First-principles data

C$_{12}$H$_6$O$_2$Br$_4$ (space group C2)
functional: r²SCAN+rVV10
distance to the next valence band: 0.70 eV

TlSrVS$_4$ (thallium strontium vanadium sulfide) (space group P2$_1$/m)
functional: r²SCAN+rVV10
shear modulus: 9.4 GPa
Young's modulus: 25.2 GPa
Poisson ratio: 0.33
density: 4.31 g/cm³
hydrostatic bulk modulus: 24.4 GPa
universal anisotropy index: 2.8

Ba$_2$Pt$_4$ZnSb$_3$ (barium platinum zinc antimonide) (space group P-4m2)
functional: r²SCAN
quadrupole coupling size (Zn): 11.6 MHz
highest NQR line (Zn): 3.47 MHz

monoclinic wolframite-type CuWO$_4$, +2% (010) biaxial strain
functional: GGA-PBEsol
remark: not the ground state
lowest optical phonon at the zone centre (negative if imaginary): 90.05 cm⁻¹

Ca$_4$Ni$_2$RhC$_5$ (calcium nickel rhodium carbide) (space group C2/m)
functional: r²SCAN
shear modulus: 30.6 GPa
Young's modulus: 82.3 GPa
Poisson ratio: 0.34
density: 3.81 g/cm³
hydrostatic bulk modulus: 85.3 GPa
universal anisotropy index: 5.2

MgIn2F4 (space group C2/c)
functional: r²SCAN
gap slope with pressure: -147 meV/GPa
calculated gap slope with log volume: 3.18 eV
calculated least direct gap slope with log volume: 3.93 eV
hydrostatic bulk modulus: 21.7 GPa

Na$_3$La$_3$PaS$_8$ (sodium lanthanum protactinium sulfide) (space group R-3m)
functional: r²SCAN+rVV10
field gradient Vzz (Na): -0.131 ×10²¹ V/m²
field gradient's asymmetry (Na): 0.00
quadrupole coupling size (Na): 0.329 MHz
highest NQR line (Na): 0.165 MHz
field gradient Vzz (La): 7.40 ×10²¹ V/m²
field gradient's asymmetry (La): 0.22

V$_2$Te$_2$O$_9$ (space group Fdd2)
functional: r²SCAN
energy above hull: 0.0 meV/atom
cohesive energy: 4.86 eV/atom
density: 4.80 g/cm³
formation energy with spin-orbit coupling: -1.815 eV/atom

Rh$_2$S$_3$(001)/CoAl$_2$O$_4$(110) heterointerface
functional: r²SCAN+rVV10 with HSE06 band edges
valence offset (film less substrate): 0.92 eV
conduction offset (film less substrate): -3.03 eV

Rb3Hg2Br5Cl2 (space group I4/mmm)
functional: r²SCAN+rVV10
energy of formation: -1.34 eV per atom

PbBiPuO$_6$ (lead bismuth plutonium oxide) (space group P-31c)
functional: r²SCAN shifted to the HSE06 gap
calculated onset above band gap: 0.06 eV
onset of direct absorption at 10 per μm: 2.66 eV
direct absorption at 589 nm: 0.00 per μm
efficiency of an ideal solar cell 0.5 μm thick by direct absorption: 11.8 %

RbTlCaBr$_4$ (rubidium thallium calcium bromide) (space group I4mm)
functional: r²SCAN+rVV10
calculated band gap: 4.39 eV